Computed values

| Formula | Symmetry | Theory | Result |
|---|---|---|---|
| monoclinic Sr3PbCu2O6 | C2 | GGA-PBEsol | conventional cell volume (Z = 2) 344.0 Å³ |
| tetragonal BaLuTe2Cl | P4/mmm | PET-MAD-S 1.6 (machine-learned potential) | unit cell volume 172.7 Å³; number of formula units Z 1 |
| tetragonal CsHS | I4/m | r2SCAN+D3(BJ) | unit-cell volume (Z = 8) 611.6 Å³ |
| trigonal LaNiO6I | P312 | GGA-PBEsol | unit cell volume (9 atoms) 119.5 Å³ |
| monoclinic Cu2HgSiS4 | Pc | N12 | conventional cell volume 302.9 Å³; number of formula units Z 2 |
| NaSc(SeO3)2 | Pnma | revPBE+D3 | volume of the unit cell (40 atoms) 572.8 Å³; volume per atom 14.32 Å³ |
| monoclinic In4N3Cl3 | Cm | GGA-PBE | unit cell volume (20 atoms) 446.1 Å³; volume per atom 22.30 Å³ |
| cubic CaAg2 | Fd-3m | r²SCAN | volume of the unit cell (Z = 8) 530.6 Å³; volume per atom 22.11 Å³ |
| YZn10Al2 | Fmmm | r²SCAN | volume of the unit cell 806.0 Å³; number of formula units Z 4 |
| tetragonal Nb3MoAl4 | I4mm | r2SCAN+SOC | conventional cell volume 268.0 Å³; number of formula units Z 2 |
| monoclinic Au3Ag | C2/m | GGA-PBEsol | unit-cell volume (8 atoms) 135.2 Å³; volume per atom 16.90 Å³ |
| double perovskite Ba2LuTaO6 | - | r2SCANh | volume of the unit cell 586.8 Å³; number of formula units Z 4 |
| orthorhombic Ba2YInSe5 | Cmc21 | BLYP | unit-cell volume 1188 Å³; number of atoms in the cell 36 |
| ruarsite (RuAsS) | P21/c | r2SCAN+rVV10 | unit cell volume (Z = 4) 193.3 Å³ |
| monoclinic Li2ScYS4 | C2/m | r²SCAN | volume of the conventional unit cell (Z = 2) 305.8 Å³; volume per atom 19.11 Å³ |
| Tl3VO4 | P213 | r²SCAN | cell volume (Z = 4) 618.6 Å³ |
| Ba2RuO3N | Immm | r²SCAN | volume of the conventional unit cell (Z = 2) 212.0 Å³; volume per atom 15.14 Å³ |
| triclinic BC18O2F15 | P-1 | r2SCAN+rVV10 | volume of the conventional unit cell 847.4 Å³; number of atoms in the cell 72 |
| orthorhombic Y2Rh4GaB3C2 | Amm2 | PET-MAD-S 1.6 (machine-learned potential) | cell volume V (24 atoms) 321.3 Å³; volume per atom 13.39 Å³ |
| Sn(SO4)F2 | P21/c | r2SCAN+rVV10 | conventional cell volume (Z = 4) 433.3 Å³ |
| orthorhombic AlTaW4 | Cmmm | GGA-PBEsol | unit cell volume 190.6 Å³; number of atoms in the cell 12 |
| orthorhombic AlCu | Cmmm | MACE-MPA-0 (machine-learned potential) | unit-cell volume 55.34 Å³; number of atoms in the cell 4; volume per atom 13.83 Å³ |
| monoclinic Rb7KH2Cl2Br4 | Cm | HSE | volume of the unit cell 1190 Å³; number of formula units Z 2; volume per atom 37.19 Å³ |
| Sc3C2 | R-3m | PET-OMat-S (machine-learned potential) | cell volume (hexagonal axes) 249.9 Å³; number of formula units Z 3; volume per atom 16.66 Å³ |
| monoclinic Co5Pd2 | C2/m | SevenNet-0 (machine-learned potential) | cell volume (14 atoms) 173.8 Å³ |
| trigonal Tl2GeAs2S6 | P-3 | r2SCAN+rVV10 | unit cell volume (Z = 1) 261.7 Å³ |
| cubic MgBr2 | Fm-3m | r2SCAN+D3(BJ) | unit cell volume (12 atoms) 309.0 Å³ |
| Co2NiSi3P6 | C2 | r2SCAN+rVV10 | volume of the conventional unit cell (24 atoms) 394.4 Å³; volume per atom 16.43 Å³ |
| rhombohedral Na4HgP2 | R-3m | GGA-PBEsol | cell volume V (hexagonal axes) 543.3 Å³; number of formula units Z 3 |
| orthorhombic PdNiGe2 | Pmn21 | LAK | volume of the unit cell (Z = 2) 124.6 Å³ |
| tetragonal YFeSi | P4/nmm | GGA-PBEsol | volume of the conventional unit cell (Z = 2) 102.8 Å³; volume per atom 17.14 Å³ |
| monoclinic SbAsO4 | P21/c | HSE | unit cell volume (24 atoms) 345.1 Å³ |